amorphous SiO2/largely crystalline HfO2 with an oxide layer of 50% Ge and 50% Sr by DFT-r2SCAN (remark: a learned potential made the glass) -> Vt shift -0.640 V, thickness increase 2.576 Å, formation energy per cation from the crystalline oxide -0.610 eV